Simulation summary

compound  symmetry  functional  remark  result
Mg4Se3S  R3m  HSE06  -  cell volume (hexagonal axes) 762.3 Å³; number of formula units Z 3
wurtzite SiGe  P6_3mc  MS1  -  cell volume 84.90 Å³; number of formula units Z 2
HfZrO3Te  Pmm2  PBE+D3(BJ)  -  cell volume 105.8 Å³; number of atoms in the cell 6
Mg2PdAu3Zn10 intermetallic  Cm  HSE06  -  cell volume (32 atoms) 523.4 Å³; volume per atom 16.36 Å³
NaCa3Gd4Ti3Ta4NbO28  P2/m  r²SCAN  -  cell volume 550.0 Å³; number of formula units Z 1; volume per atom 12.50 Å³
GeWO5  I4mm  PBEsol  -  cell volume (Z = 2) 226.5 Å³
ZrGeHf4O12  I222  r²SCAN  -  cell volume (36 atoms) 817.6 Å³; volume per atom 22.71 Å³
nickel cobalt germanide NiCoGe  I4mm  r²SCAN  doubtful  cell volume 69.67 Å³; number of formula units Z 2; volume per atom 11.61 Å³